DFT results

- Sr2CaTe3 [P-3m1]: r²SCAN with spin–orbit coupling undoped conductivity σ along lattice vector a divided by scattering time τ at 900 K 0.00014 ×10¹⁸ per Ω m s, σc/τ (undoped, 900 K) 0.00014 ×10¹⁸ per Ω m s
- rhombohedral CaGa2As2 [R-3m, No. 166]: r²SCAN with spin–orbit coupling (remark: The undoped crystal's own electrons and holes change the coefficient by 10 μV/K or more up to 10¹⁹ per cm³ at 600 K and up to 10¹⁹ at 900 K, and the second set's often at heavier doping and lower temperature too. Those values hang on the gap, and on giving electrons and holes the same relaxation time. r2SCAN usually makes a gap too narrow. HSE06 gives these bands a gap of 0.38 eV) intrinsic conductivity normalised by the relaxation time τ at 600 K 0.68 ×10¹⁸ per Ω m s, intrinsic conductivity normalised by the relaxation time τ at 900 K 2.1 ×10¹⁸ per Ω m s
- monoclinic BiSbTe3 [P21/m, No. 11]: HSE06 with spin–orbit coupling electrical conductivity divided by relaxation time (undoped, third-best conducting axis, 300 K) 0.0046 ×10¹⁸ per Ω m s, electrical conductivity divided by relaxation time (undoped, third-best conducting axis, 600 K) 0.32 ×10¹⁸ per Ω m s, electrical conductivity divided by relaxation time (undoped, third-best conducting axis, 900 K) 1.5 ×10¹⁸ per Ω m s
- rhombohedral ZnGeAsP [R3m, No. 160]: r²SCAN with spin–orbit coupling (remark: The undoped crystal's own electrons and holes change the coefficient by 10 μV/K or more up to 10²⁰ per cm³ at 300 K, up to 10²⁰ at 600 K and up to 10²⁰ at 900 K, and the second set's often at heavier doping and lower temperature too. Those values, of which some even have their sign reversed, hang on the overlap, and on giving electrons and holes the same relaxation time. r2SCAN can close a real gap. HSE06 gives these bands a gap of 0.04 eV) undoped conductivity σ along lattice vector a divided by scattering time τ at 300 K 4.8 ×10¹⁸ per Ω m s, undoped conductivity σ along lattice vector a divided by scattering time τ at 600 K 12 ×10¹⁸ per Ω m s, undoped conductivity σ along lattice vector a divided by scattering time τ at 900 K 21 ×10¹⁸ per Ω m s, σc/τ (undoped, 300 K) 2.7 ×10¹⁸ per Ω m s, σc/τ (undoped, 600 K) 6.8 ×10¹⁸ per Ω m s, σc/τ (undoped, 900 K) 11 ×10¹⁸ per Ω m s
- orthorhombic AgAlTeS [I212121, No. 24]: r²SCAN with spin–orbit coupling intrinsic conductivity normalised by the relaxation time τ at 900 K 0.00064 ×10¹⁸ per Ω m s
- type-II clathrate Ge [Fd-3m, No. 227]: r²SCAN with spin–orbit coupling (remark: The undoped crystal's own electrons and holes change the coefficient by 10 μV/K or more up to 10¹⁸ per cm³ at 900 K, and the second set's often at heavier doping and lower temperature too. Those values hang on the gap, and on giving electrons and holes the same relaxation time. r2SCAN usually makes a gap too narrow. In the DFT code and without spin-orbit coupling, HSE06 gives these bands a gap of 1.43 eV) intrinsic conductivity normalised by the relaxation time τ at 600 K 0.00047 ×10¹⁸ per Ω m s, intrinsic conductivity normalised by the relaxation time τ at 900 K 0.028 ×10¹⁸ per Ω m s
- rhombohedral Sr3Bi2 [R-3, No. 148]: HSE06 with spin–orbit coupling undoped conductivity σ along lattice vector a divided by scattering time τ at 300 K 0.012 ×10¹⁸ per Ω m s, undoped conductivity σ along lattice vector a divided by scattering time τ at 600 K 0.28 ×10¹⁸ per Ω m s, undoped conductivity σ along lattice vector a divided by scattering time τ at 900 K 0.94 ×10¹⁸ per Ω m s, σc/τ (undoped, 300 K) 0.036 ×10¹⁸ per Ω m s, σc/τ (undoped, 600 K) 0.68 ×10¹⁸ per Ω m s, σc/τ (undoped, 900 K) 2.2 ×10¹⁸ per Ω m s
- orthorhombic YNbRh2Sb2 [Pmn21, No. 31]: HSE06 with spin–orbit coupling intrinsic conductivity normalised by the relaxation time τ at 600 K 0.00015 ×10¹⁸ per Ω m s, intrinsic conductivity normalised by the relaxation time τ at 900 K 0.0093 ×10¹⁸ per Ω m s
- TbIrSi3 [I4mm]: HSE06 hybrid DFT undoped conductivity σ along lattice vector a divided by scattering time τ at 300 K 410 ×10¹⁸ per Ω m s, undoped conductivity σ along lattice vector a divided by scattering time τ at 600 K 410 ×10¹⁸ per Ω m s, undoped conductivity σ along lattice vector a divided by scattering time τ at 900 K 410 ×10¹⁸ per Ω m s, σc/τ (undoped, 300 K) 400 ×10¹⁸ per Ω m s, σc/τ (undoped, 600 K) 400 ×10¹⁸ per Ω m s, σc/τ (undoped, 900 K) 400 ×10¹⁸ per Ω m s
- rhombohedral B4C [R-3m]: r²SCAN with spin–orbit coupling undoped conductivity σ along lattice vector a divided by scattering time τ at 900 K 0.00040 ×10¹⁸ per Ω m s, σc/τ (undoped, 900 K) 0.00070 ×10¹⁸ per Ω m s
- hexagonal PbTe [P63/mmc, No. 194]: HSE06 with spin–orbit coupling intrinsic conductivity normalised by the relaxation time τ at 300 K 9.4 ×10¹⁸ per Ω m s, intrinsic conductivity normalised by the relaxation time τ at 600 K 14 ×10¹⁸ per Ω m s, intrinsic conductivity normalised by the relaxation time τ at 900 K 21 ×10¹⁸ per Ω m s
- orthorhombic Ba2InSbS5 [Cmc21, No. 36]: HSE06 with spin–orbit coupling undoped conductivity σ along lattice vector a divided by scattering time τ at 900 K 0.00022 ×10¹⁸ per Ω m s, intrinsic b-axis conductivity per unit relaxation time (σb/τ) at T = 900 K 1.4e-05 ×10¹⁸ per Ω m s, σc/τ (undoped, 900 K) 5.1e-05 ×10¹⁸ per Ω m s